{"compound": "C12H8Cl2N4Ni", "space_group": "#43", "method": "r2SCAN+rVV10", "mean atoms-in-molecules (AIM) charge on Ni [e]": 1.17, "mean atoms-in-molecules (AIM) charge on C [e]": 0.36, "mean atoms-in-molecules (AIM) charge on N [e]": -1.29, "mean atoms-in-molecules (AIM) charge on H [e]": 0.12, "mean atoms-in-molecules (AIM) charge on Cl [e]": -0.64}
{"compound": "Cu3MnSe2S2", "space_group": "#5", "method": "DFT (r2SCAN)", "shortest Cu–S distance [Å]": 2.25, "shortest Mn–S distance [Å]": 2.28, "shortest Cu–Se distance [Å]": 2.39}